First-principles data

When HfTeS in P3m1 is calculated with r²SCAN+rVV10, the ħω_p,c is 0.11 eV and the intraband plasma frequency maximised over crystal directions is 0.37 eV.